* Hf2Ta2Ir (I4/mmm): r²SCAN real dielectric function ε1(633 nm) -0.22, imaginary part of the dielectric function at 633 nm 21
* GdMgPt (P-62m): r²SCAN real dielectric function ε1(633 nm) -3.6, imaginary part of the dielectric function at 633 nm 20
* LaRhIrGe2 (I-4m2): r²SCAN real dielectric function ε1(633 nm) 4.6, imaginary part of the dielectric function at 633 nm 16
* Y2Pd3Pt3 (Pmmm): r²SCAN real dielectric function ε1(633 nm) 18, imaginary part of the dielectric function at 633 nm 21
* Sc5SnTe5 (C2/m): r2SCAN+rVV10 real dielectric function ε1(633 nm) 8.7, imaginary part of the dielectric function at 633 nm 10
* Y2PdAuGa4 (Amm2): r²SCAN real dielectric function ε1(633 nm) 0.83, imaginary part of the dielectric function at 633 nm 21
* CaScMg2 (P4/mmm): r²SCAN real dielectric function ε1(633 nm) -2.5, imaginary part of the dielectric function at 633 nm 12
* Hf3Pd2Al4 (C2/m): r²SCAN real dielectric function ε1(633 nm) 1.7, imaginary part of the dielectric function at 633 nm 18